Compound; Space group; Case; Functional; Result
CoB; Pnma; +1.5% biaxial strain in the (100) plane; r2SCAN; "electronic density of states near the Fermi level (within about 0.2 eV) 0.165 states/eV per atom; strain energy per atom 5.402 meV/atom; mean in-plane normal stress in the tension-positive convention 7.849 GPa"
Mg₆CdZnO₈; P4/mmm; -; r²SCAN shifted to the HSE06 gap; "index of refraction at 589 nm for light polarized perpendicular to the c-axis 1.84; refractive index for 589 nm light polarised parallel to the c-axis 1.82"